Calculated properties

HSEsol+SOC gives Nb2Ru3 intermetallic (I4/mmm, no. 139) a volume of the conventional unit cell (Z = 2) of 151.3 Å³. optB88-vdW predicts that Al2InGaSe6 (P-3m1) has a volume of the conventional unit cell of 249.5 Å³ and a number of formula units Z of 1. BEEF-vdW predicts that BaMgO2 (P4/nmm) has a volume of the conventional unit cell of 125.1 Å³ and a number of atoms in the cell of 8. r2SCAN predicts that In3SbAs2 (Cmc21) has a volume of the conventional unit cell of 733.8 Å³ and a number of atoms in the cell of 24. HSE06 gives K2MgBrClI2 (Immm) a volume of the conventional unit cell of 482.2 Å³, a number of atoms in the cell of 14 and a volume per atom of 34.44 Å³. r²SCAN+rVV10 predicts that Ba2HfAs3 (Cmcm) has a volume of the conventional unit cell (Z = 4) of 719.0 Å³ and a volume per atom of 29.96 Å³. N12 predicts that NiSbTe (Pmn21) has a volume of the conventional unit cell (Z = 2) of 125.0 Å³. r2SCAN predicts that CsRbGaAlSe4 (C2, no. 5) has a volume of the conventional unit cell (16 atoms) of 537.8 Å³. r2SCAN predicts that CaRhIn4 intermetallic (Pmma, no. 51) has a volume of the conventional unit cell (12 atoms) of 276.4 Å³. GAM gives Nb4VRu5 intermetallic (P4/mmm, no. 123) a volume of the conventional unit cell (10 atoms) of 154.9 Å³. HSE06 predicts that AgAuAs2O4 (Pm, no. 6) has a volume of the conventional unit cell of 126.5 Å³ and a number of formula units Z of 1. r2SCAN predicts that LuB2C4 (Cmmm) has a volume of the conventional unit cell (14 atoms) of 135.5 Å³. r²SCAN+U+rVV10 gives CaCu3Sn4O12 (calcium copper tin oxide) (Im-3, no. 204) a volume of the conventional unit cell of 447.2 Å³ and a number of formula units Z of 2. r2SCAN gives Fe2SbO6 (P21, no. 4) a volume of the conventional unit cell (Z = 2) of 192.4 Å³. PET-OMAD-S (machine-learned potential) gives Mo2W5 intermetallic (R-3m, no. 166) a volume of the conventional unit cell (hexagonal axes) of 327.6 Å³ and a number of formula units Z of 3. PBEsol predicts that CrMoSi3C5 (R3m, no. 160) has a volume of the conventional unit cell (hexagonal axes, 30 atoms) of 328.3 Å³. r2SCAN predicts that Fe8NiRh3 intermetallic (P4/mmm, no. 123) has a volume of the conventional unit cell of 151.3 Å³ and a number of atoms in the cell of 12. PET-MAD-S 1.6 (machine-learned potential) predicts that Ta2Nb5 intermetallic (R-3m, no. 166) has a volume of the conventional unit cell (hexagonal axes) of 382.9 Å³ and a number of atoms in the cell of 21. r²SCAN+rVV10 gives K2Sr2Pd (P-3m1) a volume of the conventional unit cell (Z = 2) of 510.4 Å³. PBEsol predicts that Fe3CuSi4 (iron copper silicide) (R3, no. 146) has a volume of the conventional unit cell (hexagonal axes, Z = 3) of 262.8 Å³. PBE+D3(BJ) predicts that NbSn3S2Se6 (P3m1, no. 156) has a volume of the conventional unit cell of 284.2 Å³ and a number of atoms in the cell of 12. r2SCAN gives Ca3P2O8 (Cmce, no. 64) a volume of the conventional unit cell of 659.7 Å³ and a number of formula units Z of 4. PBEsol gives YScGaN3 (yttrium scandium gallium nitride) (Imm2, no. 44) a volume of the conventional unit cell of 141.5 Å³, a number of formula units Z of 2 and a volume per atom of 11.79 Å³. HSE06 predicts that dibarium trisilicate (C2/m, no. 12) has a volume of the conventional unit cell of 353.8 Å³, a number of atoms in the cell of 26 and a volume per atom of 13.61 Å³.